Formula & Space group & System & Method & Result \\
\hline
Fe2Ni7 & No. 162 & - & r2SCAN & elongation of the equilibrium shape 1; flatness of the equilibrium shape 1.05; mean surface energy of the equilibrium shape 2.22 J/m²; formation energy of a 5 nm particle 0.156 eV per atom; sphericity of the equilibrium shape 0.93 \\
Ag2MgSiSe4 & No. 121 & valence-band holes & HSE06 + SOC & highest power factor over relaxation time (300 K) 15 ×10¹⁰ W/(m K² s); highest power factor over relaxation time (600 K) 34 ×10¹⁰ W/(m K² s); highest power factor over relaxation time (900 K) 46 ×10¹⁰ W/(m K² s) \\